First-principles data

Within r²SCAN+rVV10, rhombohedral Li2SnBr6 in #148 is found to have a unit cell volume (hexagonal axes) of 716.9 Å³ and a number of atoms in the cell of 27.
Within LDA, hexagonal LaFBr2 in #194 is found to have a unit cell volume (8 atoms) of 200.3 Å³.
Within optB88-vdW, hexagonal LaCd5 in #191 is found to have a unit cell volume of 147.5 Å³ and a number of atoms in the cell of 6.
Within PBEsol, orthorhombic Pt3Rh2Al in #65 is found to have a unit cell volume of 341.9 Å³ and a number of atoms in the cell of 24.
trigonal Li7SiSb in #156 was studied in r²SCANh, where its unit cell volume (Z = 1) equals 145.3 Å³.
tetragonal Ho2O2Te in #139 was studied in r2SCAN, where its unit cell volume equals 187.3 Å³ and its number of atoms in the cell equals 10.
Within r²SCAN+rVV10, orthorhombic Na2PdBr2Cl2 in #64 is found to have a unit cell volume of 691.0 Å³ and a number of atoms in the cell of 28.
Within r2SCAN, Al7P2As3Sb2 in R3m is found to have a unit cell volume (hexagonal axes, Z = 3) of 1005 Å³.
Li2HgSiO4 in I-42m was studied in r²SCAN+rVV10, where its unit cell volume equals 174.4 Å³, its number of formula units Z equals 2 and its volume per atom equals 10.90 Å³.
Within r²SCAN+rVV10, BiCu3O2(SeO3)2Cl francisite is found to have a unit cell volume (30 atoms) of 435.6 Å³.
Within r2SCAN, tetragonal Pd8Ge in #139 is found to have a unit cell volume of 266.9 Å³ and a number of formula units Z of 2.
hexagonal MgS in #186 was studied in PET-OMat-S+D3(BJ) (machine-learned potential), where its unit cell volume (Z = 4) equals 178.0 Å³.
NpPt2 in Fd-3m was studied in PBEsol, where its unit cell volume equals 433.4 Å³ and its number of atoms in the cell equals 24.
Within HSE12s, tetragonal SrTaPt in #129 is found to have a unit cell volume of 153.9 Å³ and a number of formula units Z of 2.
Within LDA, trigonal TlMgAlCl6 in #149 is found to have a unit cell volume (Z = 1) of 226.2 Å³ and a volume per atom of 25.13 Å³.
Within MACE-MPA-0 (machine-learned potential), hexagonal LiTlGe in #186 is found to have a unit cell volume (Z = 2) of 138.2 Å³.